First-principles data

| Compound | Symmetry | Case | Functional | Calculated gap at face [eV] |
|---|---|---|---|---|
| Tl2CO3 | C2/m | (201) surface, ending in Tl over O | r2SCAN+rVV10 | 3.03 |